AgIr [P4/mmm, No. 123] | vdW-DF-cx (remark: doubtful: it includes the strain energy of another functional's geometry) | enthalpy of mixing ΔH_mix with respect to pure Fm-3m iridium and Fm-3m silver: 594.3 meV atom⁻¹